According to LDA, hexagonal zinc(II) selenide (space group P63/mmc) has a unit cell volume of 73.19 Å³ and a number of formula units Z of 2.

At the r²SCAN level, tetragonal Cd4S2SeTe (space group P-4m2) shows a unit cell volume of 228.6 Å³ and a number of formula units Z of 1.

According to MS1, As2OSeS (space group P1) (remark: doubtful: the cells may differ in a second way, such as a distortion that only some of them made, so their differences needn't come from the stated change) has a unit cell volume of 246.3 Å³ and a number of formula units Z of 2.

According to r2SCAN+rVV10, tetragonal Pt4NbV3 (space group I4/mmm) has a unit cell volume of 231.1 Å³, a number of formula units Z of 2 and a volume per atom of 14.44 Å³.

At the r2SCAN+SOC level, Rh2CuSn (space group P4/mmm) shows a unit cell volume of 58.62 Å³ and a number of atoms in the cell of 4.

At the PBEsol level, Mg4NiAg3Sb4 (space group P-43m) shows a unit cell volume (12 atoms) of 256.2 Å³.

At the r²SCAN level, orthorhombic CaB2C2 (space group Pnnm) shows a unit cell volume of 110.1 Å³, a number of atoms in the cell of 10 and a volume per atom of 11.01 Å³.

According to PET-OMat-S (machine-learned potential), Ba3Cu2As4 (space group C2/m) has a unit cell volume (18 atoms) of 503.6 Å³.

At the r2SCAN+rVV10 level, hexagonal LiBaP (space group P63/mmc) shows a unit cell volume (6 atoms) of 152.3 Å³.

According to r2SCAN+rVV10, orthorhombic CuSbS (space group Pnma) has a unit cell volume of 265.4 Å³ and a number of formula units Z of 4.

At the PBEsol level, trigonal caesium hexafluoroplatinate(IV) (space group P-3m1) shows a unit cell volume of 166.0 Å³, a number of formula units Z of 1 and a volume per atom of 18.45 Å³.

At the r²SCAN level, tetragonal Ca2Ag3GaSn4 (space group P-4m2) shows a unit cell volume (Z = 1) of 242.2 Å³.

According to MACE-MPA-0 (machine-learned potential), rock-salt indium(III) arsenide has a unit cell volume of 187.1 Å³ and a number of atoms in the cell of 8.

At the r²SCAN level, monoclinic MgHf5TiTaN10 (space group Cm) shows a unit cell volume (36 atoms) of 420.5 Å³.

At the r²SCAN level, SrMg5Se6 (space group C2/m) shows a unit cell volume (Z = 2) of 531.9 Å³.

At the PET-OMAD-S (machine-learned potential) level, rhombohedral MgZnSSe (space group R3m) shows a unit cell volume (hexagonal axes) of 270.2 Å³ and a number of atoms in the cell of 12.

At the r²SCAN level, monoclinic CoNi4Ir2 (space group C2/m) shows a unit cell volume (Z = 2) of 165.8 Å³ and a volume per atom of 11.84 Å³.

At the PET-OMat-S (machine-learned potential) level, Y2Pd2BiSb (space group R3m) shows a unit cell volume (hexagonal axes, Z = 3) of 444.7 Å³ and a volume per atom of 24.71 Å³.

According to optB88-vdW, monoclinic Ca2As5P (space group Cm) has a unit cell volume of 372.7 Å³ and a number of formula units Z of 2.

According to PBEsol, BeCd2Te3 (space group Cc) has a unit cell volume of 706.5 Å³ and a number of atoms in the cell of 24.

At the PBEsol level, orthorhombic perovskite barium titanium oxide shows a unit cell volume of 126.8 Å³, a number of formula units Z of 2 and a volume per atom of 12.68 Å³.

At the r²SCAN level, monoclinic CoAlSi (space group P21/m) shows a unit cell volume (6 atoms) of 80.34 Å³.

According to PET-MAD-S 1.6+D3(BJ) (machine-learned potential), CsLaS2 (space group R3m) has a unit cell volume (hexagonal axes, Z = 3) of 385.4 Å³.

According to SevenNet-0 (machine-learned potential), ilmenite-type manganese metagermanate has a unit cell volume (hexagonal axes, 30 atoms) of 327.6 Å³.